Crystal	Symmetry	Case	Theory	Remark	Result
Zr3Pd4Bi2Sb2	I-42m	-	DFT-HSE06	-	calculated band gap E$_{g}$ 0.9 eV
Mo$_{3}$V$_{3}$Ge$_{2}$	R32	-	DFT-r2SCAN	-	real dielectric function ε$_{1}$(633 nm) 5.5; Im(ε) at 633 nm 37
chalcopyrite CdSnAs2	I-42d	Sb on Sn's site	DFT-HSE06	-	donor level (0/+) above E$_{v}$ 0.28 eV; donor level (0/+) below E$_{c}$ 0.00 eV
A7 phosphorus	-	-	DFT-r2SCAN	-	superconducting gap Δ 0.14 meV; spread in the pairing gap Δ 120 %; London magnetic penetration depth 75 nm; superconducting coherence length 690 nm; γ (with electron-phonon mass enhancement) 0.48 mJ/(K² mol of formula units); spin-summed Fermi-level DOS 0.14 per eV per atom
ScLaC	Pmmn	-	DFT-r2SCAN	-	unit-cell edge length a 3.562 Å; unit-cell edge length b 4.623 Å; unit-cell edge length c 8.505 Å
CdSe(10$\bar{1}$0) [P6$_{3}$mc] grown on CsAu(110) [Pm$\bar{3}$m]	-	-	r2SCAN+rVV10	-	work of separation per unit area 0.61 J/m²; smallest cross-interface atomic separation 2.62 Å; interface dipole 2.39 eV
CsPbYO3	P21/m	-	r2SCAN+rVV10	-	calculated band gap E$_{g}$ 3.0 eV
BeMgTe$_{2}$	Pmn2$_{1}$	-	r2SCAN and r2SCAN+rVV10	-	max. polar LO freq. 475 cm-1
Ba7Cl2F12	P-6	-	DFT-r2SCAN	-	one-dimensional rms displacement of Ba atoms at 298 K 0.095 Å; one-dimensional rms displacement of Cl atoms at 298 K 0.121 Å; one-dimensional rms displacement of F atoms at 298 K 0.121 Å
MoW$_{4}$Nb	C2/m	+3% uniaxial strain along [010], other dimensions held	DFT-PBEsol	-	electronic density of states near the Fermi level (within about 0.2 eV) 0.408 states/eV per atom; ΔE vs. the undeformed cell 19.56 meV per atom; uniaxial stress σ (positive in tension) 12.77 GPa
SrWF6	Fm-3m	started as I4/m	DFT-r2SCAN	-	average volume per atom 21 Å^3/atom
HgCr2S4	Fd-3m	-	BLYP	-	heat of formation -0.6 eV atom⁻¹
FeMnP$_{2}$	Pmn2$_{1}$	-	DFT-r2SCAN	-	shear elastic modulus 105 GPa; elastic modulus 232 GPa; Poisson's ratio ν 0.10; crystal density 5.91 g/cm^3; bulk modulus under hydrostatic loading 94.4 GPa; universal anisotropic index 0.31
Bi$_{2}$SrO$_{4}$	C2/c	-	HSE06+D3	-	average volume per atom 18 Å^3/atom
Rb3PaV2Te6	C2/m	-	r2SCAN+rVV10	-	spontaneous magnetization 0.18 T
InMg$_{2}$AgS$_{4}$	I$\bar{4}$2m	mobile holes (h⁺)	r2SCAN+SOC	-	maximum power factor divided by relaxation time at room temperature 27 ×10¹⁰ W/(m K² s); maximum power factor divided by relaxation time at 600 K 43 ×10¹⁰ W/(m K² s); maximum power factor divided by relaxation time at 900 K 44 ×10¹⁰ W/(m K² s)
Ga$_{3}$Hf$_{5}$B	P6$_{3}$/mcm	-	DFT-r2SCAN	-	calculated band gap with SOC 0.00 eV
Ga$_{2}$CuRh$_{4}$Co	P4/mmm	-	DFT-r2SCAN	-	plasma energy 4.47 eV; square root of the mean-square Fermi velocity 4.74 ×10⁵ m/s; λ × ρ$_{0}$ 14.3 ×10⁻¹⁶ Ω m²; plasma frequency along the direction where it is lowest 4.17 eV; maximum plasma frequency 4.61 eV; resistivity × MFP along the best axis 13.0 ×10⁻¹⁶ Ω m²
Pd$_{15}$MnTi$_{4}$	P4/mmm	-	DFT-r2SCAN	-	magnetization M 0.2 μB per atom
HgGaBr	P3m1	on the lattice of HgGaCl	vdW-DF-cx	-	electronic density of states near the Fermi level (within about 0.2 eV) 0.074 states/eV per atom
Ag$_{2}$Lu$_{2}$Se$_{3}$S	Cm	at 2 GPa	DFT-r2SCAN	-	unit-cell edge length a 14.94 Å; unit-cell edge length b 4.026 Å; unit-cell edge length c 6.873 Å; crystal density 7.363 g/cm^3; average nearest-neighbour interatomic distance 2.596 Å; average of the 6 shortest interatomic distances from the Lu site 2.764 Å
Ag$_{3}$PtTa$_{2}$	R$\bar{3}$m	-	DFT-PBEsol	without LO-TO splitting	highest optical phonon frequency at Γ 342 cm-1
LaNi2Ga3	Cmcm	-	DFT-r2SCAN	-	shear elastic modulus 54.8 GPa; elastic modulus 141 GPa; Poisson's ratio ν 0.29; crystal density 7.74 g/cm^3; bulk modulus under hydrostatic loading 109 GPa; universal anisotropic index 0.09
TbNaP$_{2}$S$_{6}$	P$\bar{1}$	-	the study of doping limits (r2SCAN+rVV10, against HSE06's band edges)	-	depth of the n-type pinning level below the bottom of the conduction band 1.31 eV; p-type doping limit relative to the valence band maximum 0.40 eV